Calculated properties

RhBi4 (P4/nbm) by r²SCAN+rVV10 => shear modulus G 16.7 GPa, elastic modulus (E) 46.4 GPa, Poisson's ratio ν 0.39, crystallographic density D_x 11.6 g/cm3, hydrostatic bulk modulus 65.7 GPa, universal elastic anisotropy index 4.1; vs experimental value: RhBi4 (phase not stated): density 11.02 g/cm³ (powder, 293 K, annealed at 250 C, immersion in CCl4)
YCu4Al (Cmmm) by DFT (r2SCAN) => shear modulus G 55 GPa, elastic modulus (E) 144 GPa
Ca3Ni4Ga4 (I-43m) by DFT (r2SCAN) => shear modulus G 40.6 GPa, elastic modulus (E) 105 GPa, Poisson's ratio ν 0.30, crystallographic density D_x 5.35 g/cm3, hydrostatic bulk modulus 87.1 GPa, universal elastic anisotropy index 0.01
Ag4Au3 (Immm) by DFT (r2SCAN) => shear modulus G 29.4 GPa, elastic modulus (E) 81.7 GPa, Poisson's ratio ν 0.39, crystallographic density D_x 14 g/cm3, hydrostatic bulk modulus 124 GPa, universal elastic anisotropy index 1.0
Pr2Ni2In (P4/mbm) by DFT (r2SCAN) => shear modulus G 31.0 GPa, elastic modulus (E) 81.7 GPa, Poisson's ratio ν 0.32, crystallographic density D_x 7.76 g/cm3, hydrostatic bulk modulus 73.9 GPa, universal elastic anisotropy index 0.62
Sm9Ga4 (I4/m) by DFT (r2SCAN) => shear modulus G 25.9 GPa, elastic modulus (E) 66.5 GPa, Poisson's ratio ν 0.28, crystallographic density D_x 7.50 g/cm3, hydrostatic bulk modulus 50.9 GPa, universal elastic anisotropy index 0.59
NiPt4Cu (P4/mmm) by DFT (r2SCAN) => shear modulus G 87.9 GPa, elastic modulus (E) 235 GPa, Poisson's ratio ν 0.34, crystallographic density D_x 17.9 g/cm3, hydrostatic bulk modulus 240 GPa, universal elastic anisotropy index 0.48
Yb5Pt2 (C2/c) by DFT (r2SCAN) => shear modulus G 22.7 GPa, elastic modulus (E) 59.2 GPa, Poisson's ratio ν 0.30, crystallographic density D_x 11.1 g/cm3, hydrostatic bulk modulus 48.7 GPa, universal elastic anisotropy index 0.50
Nb2FeCo3Sb3 (Imm2) by DFT (r2SCAN) => shear modulus G 76 GPa, elastic modulus (E) 196 GPa
ordered Sr1.25Ca0.75Si (Pm) by DFT (r2SCAN) => shear modulus G 23.1 GPa, elastic modulus (E) 56.8 GPa, Poisson's ratio ν 0.23, crystallographic density D_x 2.99 g/cm3, hydrostatic bulk modulus 35.3 GPa, universal elastic anisotropy index 0.17
RbNi12Be8CdAs4 (Pmmm) by DFT (r2SCAN) => shear modulus G 42 GPa, elastic modulus (E) 109 GPa
BaNi3 (P63/mmc) by DFT (r2SCAN) => shear modulus G 32.6 GPa, elastic modulus (E) 86.2 GPa, Poisson's ratio ν 0.32, crystallographic density D_x 6.78 g/cm3, hydrostatic bulk modulus 77.5 GPa, universal elastic anisotropy index 7.1
Y3CoAl3 (C2/m) by DFT (r2SCAN) => shear modulus G 37.9 GPa, elastic modulus (E) 95.9 GPa, Poisson's ratio ν 0.27, crystallographic density D_x 4.34 g/cm3, hydrostatic bulk modulus 67.3 GPa, universal elastic anisotropy index 1.6
CuHgInTe3 (Cm) by r²SCAN+rVV10 => shear modulus G 18 GPa, elastic modulus (E) 48 GPa
ZrTi2Nb4In (P4/mmm) by DFT (r2SCAN) => shear modulus G 43 GPa, elastic modulus (E) 115 GPa
Ta4Ni2N (Fd-3m) by DFT (r2SCAN) => shear modulus G 126 GPa, elastic modulus (E) 326 GPa, Poisson's ratio ν 0.29, crystallographic density D_x 14.8 g/cm3, hydrostatic bulk modulus 260 GPa, universal elastic anisotropy index 0.00
CaCu4Ag (F-43m) by DFT (r2SCAN) => shear modulus G 35.1 GPa, elastic modulus (E) 94.3 GPa, Poisson's ratio ν 0.34, crystallographic density D_x 7.44 g/cm3, hydrostatic bulk modulus 99.5 GPa, universal elastic anisotropy index 0.02
Sc2MgSn3 (C2/c) by DFT (r2SCAN) => shear modulus G 30.9 GPa, elastic modulus (E) 80.3 GPa, Poisson's ratio ν 0.30, crystallographic density D_x 5.68 g/cm3, hydrostatic bulk modulus 65.6 GPa, universal elastic anisotropy index 2.4
Pd2CuAl (I4/mmm) by DFT (r2SCAN) => shear modulus G 65.0 GPa, elastic modulus (E) 174 GPa, Poisson's ratio ν 0.34, crystallographic density D_x 9.28 g/cm3, hydrostatic bulk modulus 177 GPa, universal elastic anisotropy index 1.4
Pd2Te (Pnma) by DFT (r2SCAN) => shear modulus G 17.4 GPa, elastic modulus (E) 49.5 GPa, Poisson's ratio ν 0.43, crystallographic density D_x 9.89 g/cm3, hydrostatic bulk modulus 107 GPa, universal elastic anisotropy index 7.3
Cs2(C6HO4Cl2)2(C6H2O4Cl2)·6H2O (P-1) by r²SCAN+rVV10 => shear modulus G 10.4 GPa, elastic modulus (E) 26.8 GPa, Poisson's ratio ν 0.29, crystallographic density D_x 2.37 g/cm3, hydrostatic bulk modulus 20.3 GPa, universal elastic anisotropy index 2.2
Hf3CuO (Cmcm) by DFT (r2SCAN) => shear modulus G 82.8 GPa, elastic modulus (E) 214 GPa, Poisson's ratio ν 0.29, crystallographic density D_x 13 g/cm3, hydrostatic bulk modulus 169 GPa, universal elastic anisotropy index 0.25
Be2SnGeAs4 (I-4) by DFT (r2SCAN) => shear modulus G 51 GPa, elastic modulus (E) 125 GPa
Ca2IrPd3Ge4 (P-4m2) by DFT (r2SCAN) => shear modulus G 40.2 GPa, elastic modulus (E) 108 GPa, Poisson's ratio ν 0.34, crystallographic density D_x 7.97 g/cm3, hydrostatic bulk modulus 109 GPa, universal elastic anisotropy index 0.18
C12H20N6O2 (P-1) by r²SCAN+rVV10 => shear modulus G 5.9 GPa, elastic modulus (E) 15.3 GPa, Poisson's ratio ν 0.30, crystallographic density D_x 1.44 g/cm3, hydrostatic bulk modulus 12.4 GPa, universal elastic anisotropy index 3.6
Sr2B2O5 (P21/c) by DFT (r2SCAN) => shear modulus G 31.8 GPa, elastic modulus (E) 84.0 GPa, Poisson's ratio ν 0.32, crystallographic density D_x 3.74 g/cm3, hydrostatic bulk modulus 72.5 GPa, universal elastic anisotropy index 1.2
MnZr2Se4 (C2/m) by DFT (r2SCAN) => shear modulus G 38.4 GPa, elastic modulus (E) 95.7 GPa, Poisson's ratio ν 0.25, crystallographic density D_x 5.89 g/cm3, hydrostatic bulk modulus 62.8 GPa, universal elastic anisotropy index 0.31
wurtz-stannite Cu2ZnSiS4 by r²SCAN+rVV10 => shear modulus G 38 GPa, elastic modulus (E) 100 GPa
Ag2Zn3F8 (C2/m) by DFT (r2SCAN) => shear modulus G 8.1 GPa, elastic modulus (E) 23.3 GPa, Poisson's ratio ν 0.44, crystallographic density D_x 5.20 g/cm3, hydrostatic bulk modulus 62.6 GPa, universal elastic anisotropy index 9.0
BaCu2As2 (I4/mmm) by DFT (r2SCAN) => shear modulus G 29.3 GPa, elastic modulus (E) 76.0 GPa, Poisson's ratio ν 0.30, crystallographic density D_x 6.61 g/cm3, hydrostatic bulk modulus 60.3 GPa
RbEr(SeO3)Cl2 (P21/c) by DFT (r2SCAN) => shear modulus G 14 GPa, elastic modulus (E) 37 GPa
Zr2AlGe3 (Amm2) by DFT (r2SCAN) => shear modulus G 82.7 GPa, elastic modulus (E) 200 GPa, Poisson's ratio ν 0.21, crystallographic density D_x 6.52 g/cm3, hydrostatic bulk modulus 114 GPa, universal elastic anisotropy index 0.34